formula  space group  method  on-site magnetic moment m_Pu [μ_B]
HfPuF7  P2_1, no. 4  r2SCAN+U  4.39